Simulation summary

When Rb2AgBiCl6 (space group I4/m) is calculated with r2SCAN+rVV10, the electric field gradient V_zz at Rb is -2.98 ×10²¹ V/m², the EFG asymmetry parameter η at the Rb site is 0.00, the Rb quadrupolar coupling constant C_Q (absolute value) is 9.61 MHz, the maximum rubidium nuclear quadrupole resonance (NQR) frequency is 4.80 MHz, the electric field gradient V_zz at Ag is 3.17 ×10²¹ V/m² and the EFG asymmetry parameter η at the Ag site is 0.00. When Y₄TeSe₃ (space group Pm3̄m) is calculated with r2SCAN+rVV10, the electric field gradient V_zz at Te is 0.00 ×10²¹ V/m², the electric field gradient V_zz at Se is 0.54 ×10²¹ V/m² and the EFG asymmetry parameter η at the Se site is 0.00. When the Ti-Pd-Al compound Ti₄Pd₅Al (space group Pmmm) is calculated with r²SCAN, the electric field gradient V_zz at Al is 0.97 ×10²¹ V/m², the EFG asymmetry parameter η at the Al site is 0.81, the Al quadrupolar coupling constant C_Q (absolute value) is 3.43 MHz and the maximum aluminum nuclear quadrupole resonance (NQR) frequency is 0.935 MHz. We ran r²SCAN on lanthanum hafnium iridium silicide (La₂HfIr₄Si₃) (space group P4̄m2) and found that its electric field gradient V_zz at La is 7.81 ×10²¹ V/m², its EFG asymmetry parameter η at the La site is 0.61, its La quadrupolar coupling constant C_Q (absolute value) is 38.9 MHz, its maximum lanthanum nuclear quadrupole resonance (NQR) frequency is 8.01 MHz and its EFG asymmetry parameter η at the Hf site is 0.00. We ran r²SCAN on ScRh3 (space group I4/mmm) and found that its electric field gradient V_zz at Sc is 0.05 ×10²¹ V/m², its EFG asymmetry parameter η at the Sc site is 0.00, its Sc quadrupolar coupling constant C_Q (absolute value) is 0.260 MHz and its maximum scandium nuclear quadrupole resonance (NQR) frequency is 0.056 MHz. When Hf2Ti3TaN6 (space group C2/m) is calculated with r²SCAN, the electric field gradient V_zz at Hf is -1.15 ×10²¹ V/m², the EFG asymmetry parameter η at the Hf site is 0.23, the Hf quadrupolar coupling constant C_Q (absolute value) is 93.9 MHz, the maximum hafnium nuclear quadrupole resonance (NQR) frequency is 20.0 MHz, the electric field gradient V_zz at Ta is 0.57 ×10²¹ V/m² and the EFG asymmetry parameter η at the Ta site is 0.80. We ran r2SCAN+rVV10 on Sr2CeNpS6 (space group P21/c) and found that its electric field gradient V_zz at Sr is -3.79 ×10²¹ V/m², its EFG asymmetry parameter η at the Sr site is 0.57, its Sr quadrupolar coupling constant C_Q (absolute value) is 27.9 MHz and its maximum strontium nuclear quadrupole resonance (NQR) frequency is 4.53 MHz. We ran r²SCAN on CaTiS₃O₁₂ (space group R3c) and found that its electric field gradient V_zz at Ca is 2.01 ×10²¹ V/m², its EFG asymmetry parameter η at the Ca site is 0.00, its Ca quadrupolar coupling constant C_Q (absolute value) is 1.98 MHz, its maximum calcium nuclear quadrupole resonance (NQR) frequency is 0.425 MHz, its electric field gradient V_zz at Ti is -0.94 ×10²¹ V/m² and its EFG asymmetry parameter η at the Ti site is 0.00. We ran r2SCAN+U on Cr₂Mn₆Ca₇SrO₂₃ (space group P1) and found that its electric field gradient V_zz at Sr is 10.4 ×10²¹ V/m², its EFG asymmetry parameter η at the Sr site is 0.38, its Sr quadrupolar coupling constant C_Q (absolute value) is 76.9 MHz and its maximum strontium nuclear quadrupole resonance (NQR) frequency is 12.7 MHz. We ran r²SCAN on the Mg-Cu-In compound MgCuIn₃ (space group P2₁/c) and found that its electric field gradient V_zz at Mg is 0.91 ×10²¹ V/m², its EFG asymmetry parameter η at the Mg site is 0.85, its Mg quadrupolar coupling constant C_Q (absolute value) is 4.38 MHz, its maximum magnesium nuclear quadrupole resonance (NQR) frequency is 1.19 MHz, its electric field gradient V_zz at Cu is -0.73 ×10²¹ V/m² and its EFG asymmetry parameter η at the Cu site is 0.26. When the Nb-Cr-Ni compound NbCr₂Ni₉ (space group P4/mmm) is calculated with r²SCAN, the electric field gradient V_zz at Nb is 0.20 ×10²¹ V/m², the EFG asymmetry parameter η at the Nb site is 0.00, the Nb quadrupolar coupling constant C_Q (absolute value) is 1.53 MHz, the maximum niobium nuclear quadrupole resonance (NQR) frequency is 0.255 MHz, the electric field gradient V_zz at Cr is -0.45 ×10²¹ V/m² and the EFG asymmetry parameter η at the Cr site is 0.00. We ran r2SCAN+rVV10 on C₂H₈Co₂O₈P₂ (space group P2₁/c) and found that its electric field gradient V_zz at Co is 10.7 ×10²¹ V/m², its EFG asymmetry parameter η at the Co site is 0.37, its Co quadrupolar coupling constant C_Q (absolute value) is 109 MHz, its maximum cobalt nuclear quadrupole resonance (NQR) frequency is 23.0 MHz, its electric field gradient V_zz at C is 0.89 ×10²¹ V/m² and its EFG asymmetry parameter η at the C site is 0.34. When the Zr-Ti-Sn compound ZrTi₆Sn₆ (space group P6/mmm) is calculated with r²SCAN, the electric field gradient V_zz at Zr is -3.88 ×10²¹ V/m², the EFG asymmetry parameter η at the Zr site is 0.00, the Zr quadrupolar coupling constant C_Q (absolute value) is 16.5 MHz, the maximum zirconium nuclear quadrupole resonance (NQR) frequency is 4.96 MHz, the electric field gradient V_zz at Ti is -3.87 ×10²¹ V/m² and the EFG asymmetry parameter η at the Ti site is 0.52. When Co₂YGeN (space group Cmcm) is calculated with r²SCAN, the electric field gradient V_zz at Y is 4.18 ×10²¹ V/m², the EFG asymmetry parameter η at the Y site is 0.48, the electric field gradient V_zz at Co is 2.42 ×10²¹ V/m², the EFG asymmetry parameter η at the Co site is 0.62, the Co quadrupolar coupling constant C_Q (absolute value) is 24.6 MHz and the maximum cobalt nuclear quadrupole resonance (NQR) frequency is 5.06 MHz. We ran r2SCAN+rVV10 on trigonal Bi₂Cs₃Br₉ and found that its electric field gradient V_zz at Bi is -2.77 ×10²¹ V/m², its EFG asymmetry parameter η at the Bi site is 0.00, its Bi quadrupolar coupling constant C_Q (absolute value) is 28.3 MHz and its maximum bismuth nuclear quadrupole resonance (NQR) frequency is 4.71 MHz. When Ca3Pd4Al2 (space group C2/m) is calculated with r²SCAN, the electric field gradient V_zz at Al is 3.25 ×10²¹ V/m², the EFG asymmetry parameter η at the Al site is 0.22, the Al quadrupolar coupling constant C_Q (absolute value) is 11.5 MHz and the maximum aluminum nuclear quadrupole resonance (NQR) frequency is 3.43 MHz.